r²SCAN gives cubic Ba3Bi4O12 (Im-3m) a wavelength (dip in reflectance) of 700 nm and a reflectance (dip in reflectance) of 4 %.

r²SCAN predicts that tetragonal SrYGa4 (I-4m2) has a wavelength (dip in reflectance) of 480 nm and a reflectance (dip in reflectance) of 42 %.

r²SCAN predicts that Sr3CrN3 (P63/m) has a wavelength (dip in reflectance) of 400 nm and a reflectance (dip in reflectance) of 18 %.

r²SCAN gives orthorhombic hafnium diarsenide (Pnma) a wavelength (dip in reflectance) of 610 nm and a reflectance (dip in reflectance) of 49 %.

r²SCAN gives Mg2Rh2IrZn5 (P4/mbm) a wavelength (dip in reflectance) of 600 nm and a reflectance (dip in reflectance) of 41 %.

r²SCAN predicts that hexagonal BaPd4B (P6/mmm) has a wavelength (dip in reflectance) of 610 nm and a reflectance (dip in reflectance) of 45 %.

r²SCAN predicts that tetragonal YCu2Si2 (P4/nmm) has a wavelength (dip in reflectance) of 610 nm and a reflectance (dip in reflectance) of 49 %.

r²SCAN gives orthorhombic LaCu3Si (Cmcm) a wavelength (dip in reflectance) of 470 nm and a reflectance (dip in reflectance) of 41 %.

r²SCAN gives Sc3Rh2 (P4/mmm) a wavelength (dip in reflectance) of 400 nm and a reflectance (dip in reflectance) of 31 %.

r²SCAN predicts that tetragonal CaMnCuC (P4/nmm) has a wavelength (dip in reflectance) of 700 nm and a reflectance (dip in reflectance) of 48 %.

r²SCAN predicts that rhombohedral ScMg3In (R3m) has a wavelength (dip in reflectance) of 490 nm and a reflectance (dip in reflectance) of 50 %.

r2SCAN+rVV10 gives trigonal chromium disulfide (P-3m1) a wavelength (dip in reflectance) of 720 nm and a reflectance (dip in reflectance) of 26 %.

r²SCAN predicts that rhombohedral Li8HgAl2 (R-3m) has a wavelength (dip in reflectance) of 470 nm and a reflectance (dip in reflectance) of 21 %.